We ran r²SCAN on K4MgW3O12 (P-1) and found that its VB1–VB2 splitting is 0.00 eV.
We ran r2SCAN+rVV10 on RbNaZnS2 (C2/c) and found that its VB1–VB2 splitting is 0.00 eV.